First-principles data

With r2SCAN, we obtain for Y2Co3Al14 (P63/mmc) an energy above hull of 0.0 meV/atom, a cohesive energy of 4.27 eV/atom, a states at Fermi level of 0.36 per eV per atom, an unenhanced Sommerfeld coefficient of 16.0 mJ/(mol K²) and a density of 4.12 g/cm³.
Calculations on TaCrP4 (#8) with r2SCAN yield an energy above hull of 112 meV/atom, a cohesive energy of 4.64 eV/atom, a states at Fermi level of 0.25 per eV per atom, an unenhanced Sommerfeld coefficient of 3.54 mJ/(mol K²), a density of 6.73 g/cm³ and a formation energy with spin-orbit coupling of -0.478 eV/atom.
With r2SCAN, we obtain for Ti2TaGe (#123) an energy above hull of 117 meV/atom, a cohesive energy of 5.69 eV/atom, a states at Fermi level of 0.77 per eV per atom, an unenhanced Sommerfeld coefficient of 7.32 mJ/(mol K²), a density of 8.87 g/cm³ and a formation energy with spin-orbit coupling of -0.389 eV/atom.
With r2SCAN, we obtain for La3Pd3Au2 (#189) an energy above hull of 0.0 meV/atom, a cohesive energy of 4.78 eV/atom, a states at Fermi level of 0.36 per eV per atom, an unenhanced Sommerfeld coefficient of 6.80 mJ/(mol K²), a density of 9.94 g/cm³ and a formation energy with spin-orbit coupling of -0.924 eV/atom.
With r2SCAN, we obtain for YPd8In2 (#12) an energy above hull of 70 meV/atom, a cohesive energy of 4.38 eV/atom, a states at Fermi level of 0.43 per eV per atom, an unenhanced Sommerfeld coefficient of 11.0 mJ/(mol K²) and a density of 10.58 g/cm³.
Calculations on CaYPd5As2 (P4/mmm) with r2SCAN yield an energy above hull of 106 meV/atom, a cohesive energy of 4.39 eV/atom, a states at Fermi level of 0.21 per eV per atom, an unenhanced Sommerfeld coefficient of 4.41 mJ/(mol K²) and a density of 8.37 g/cm³.
With r2SCAN, we obtain for CaZr4Pd5 (#123) an energy above hull of 61 meV/atom, a cohesive energy of 5.16 eV/atom, a states at Fermi level of 0.77 per eV per atom, an unenhanced Sommerfeld coefficient of 18.0 mJ/(mol K²) and a density of 7.98 g/cm³.
With r2SCAN, we obtain for CeScS3 (#63) an energy above hull of 0.0 meV/atom, a cohesive energy of 5.70 eV/atom, a states at Fermi level of 0.09 per eV per atom, an unenhanced Sommerfeld coefficient of 1.10 mJ/(mol K²) and a density of 4.28 g/cm³.
Calculations on Hf2MnCo (#123) with r2SCAN yield an energy above hull of 66 meV/atom, a cohesive energy of 5.38 eV/atom, a states at Fermi level of 0.45 per eV per atom, an unenhanced Sommerfeld coefficient of 4.28 mJ/(mol K²), a density of 12.52 g/cm³ and a formation energy with spin-orbit coupling of -0.224 eV/atom.
Calculations on La2NiPt4As3 (P-4m2) with r2SCAN yield an energy above hull of 105 meV/atom, a cohesive energy of 5.31 eV/atom, a states at Fermi level of 0.63 per eV per atom, an unenhanced Sommerfeld coefficient of 14.9 mJ/(mol K²), a density of 11.64 g/cm³ and a formation energy with spin-orbit coupling of -0.910 eV/atom.
With r2SCAN, we obtain for NbPSe (#71) an energy above hull of 57 meV/atom, a cohesive energy of 4.95 eV/atom, a states at Fermi level of 0.35 per eV per atom, an unenhanced Sommerfeld coefficient of 2.52 mJ/(mol K²) and a density of 6.38 g/cm³.
Calculations on La5Y3Te8 (R-3m) with r²SCAN+rVV10 yield an energy above hull of 14 meV/atom, a cohesive energy of 5.12 eV/atom, a states at Fermi level of 0.63 per eV per atom, an unenhanced Sommerfeld coefficient of 23.7 mJ/(mol K²), a density of 6.45 g/cm³ and a formation energy with spin-orbit coupling of -1.721 eV/atom.
With r2SCAN, we obtain for V14WFe (#65) an energy above hull of 17 meV/atom, a cohesive energy of 4.90 eV/atom, a states at Fermi level of 1.25 per eV per atom, an unenhanced Sommerfeld coefficient of 47.0 mJ/(mol K²), a density of 7.45 g/cm³ and a formation energy with spin-orbit coupling of -0.021 eV/atom.
Calculations on InZrTe (#139) with r2SCAN yield an energy above hull of 68 meV/atom, a cohesive energy of 4.13 eV/atom, a states at Fermi level of 0.43 per eV per atom, an unenhanced Sommerfeld coefficient of 3.00 mJ/(mol K²), a density of 7.63 g/cm³ and a formation energy with spin-orbit coupling of -0.680 eV/atom.
With r2SCAN, we obtain for Zr8Fe2Pd (C2/m) an energy above hull of 124 meV/atom, a cohesive energy of 5.42 eV/atom, a states at Fermi level of 0.81 per eV per atom, an unenhanced Sommerfeld coefficient of 20.9 mJ/(mol K²) and a density of 7.12 g/cm³.
Calculations on TiTeSe (C2/m) with r²SCAN+rVV10 yield an energy above hull of 0.0 meV/atom, a cohesive energy of 4.45 eV/atom, a states at Fermi level of 0.26 per eV per atom, an unenhanced Sommerfeld coefficient of 1.86 mJ/(mol K²), a density of 5.67 g/cm³ and a formation energy with spin-orbit coupling of -1.070 eV/atom. Experimentally, TiTeSe (CdI2 type, P-3m1) has a density of 5.79 g/cm³ (X-ray diffraction).
With r2SCAN, we obtain for Am6HfO12 (R-3) an energy above hull of 0.0 meV/atom, a cohesive energy of 6.18 eV/atom, a states at Fermi level of 0.55 per eV per atom, an unenhanced Sommerfeld coefficient of 24.7 mJ/(mol K²), a density of 10.98 g/cm³ and a formation energy with spin-orbit coupling of -3.399 eV/atom.
With r2SCAN, we obtain for MnIr5Ga4 (#123) an energy above hull of 22 meV/atom, a cohesive energy of 5.48 eV/atom, a states at Fermi level of 0.17 per eV per atom, an unenhanced Sommerfeld coefficient of 4.1 mJ/(mol K²), a density of 15.47 g/cm³ and a formation energy with spin-orbit coupling of -0.435 eV/atom.
Calculations on Pa2PuO6 (#164) with r2SCAN yield an energy above hull of 3 meV/atom, a cohesive energy of 7.54 eV/atom, a states at Fermi level of 0.39 per eV per atom, an unenhanced Sommerfeld coefficient of 8.28 mJ/(mol K²), a density of 10.88 g/cm³ and a formation energy with spin-orbit coupling of -3.874 eV/atom.
With r2SCAN, we obtain for Ca3Ir2Zn9 (Immm) an energy above hull of 35 meV/atom, a cohesive energy of 2.75 eV/atom, a states at Fermi level of 0.43 per eV per atom, an unenhanced Sommerfeld coefficient of 14.4 mJ/(mol K²), a density of 7.30 g/cm³ and a formation energy with spin-orbit coupling of -0.335 eV/atom.
With r2SCAN, we obtain for Zr3NbRu4 (Pmmm) an energy above hull of 28 meV/atom, a cohesive energy of 6.68 eV/atom, a states at Fermi level of 0.50 per eV per atom, an unenhanced Sommerfeld coefficient of 9.36 mJ/(mol K²) and a density of 9.48 g/cm³.
Calculations on V3RhN (#221) with r2SCAN yield an energy above hull of 78 meV/atom, a cohesive energy of 5.60 eV/atom, a states at Fermi level of 0.66 per eV per atom, an unenhanced Sommerfeld coefficient of 7.75 mJ/(mol K²) and a density of 7.55 g/cm³.
Calculations on Zr3Rh2Au3 (#189) with r2SCAN yield an energy above hull of 8 meV/atom, a cohesive energy of 5.52 eV/atom, a states at Fermi level of 0.59 per eV per atom, an unenhanced Sommerfeld coefficient of 11.04 mJ/(mol K²), a density of 12.06 g/cm³ and a formation energy with spin-orbit coupling of -0.760 eV/atom.
Calculations on NbW2Si6 (#21) with r2SCAN yield an energy above hull of 45 meV/atom, a cohesive energy of 5.94 eV/atom, a states at Fermi level of 0.22 per eV per atom, an unenhanced Sommerfeld coefficient of 4.59 mJ/(mol K²), a density of 8.47 g/cm³ and a formation energy with spin-orbit coupling of -0.324 eV/atom.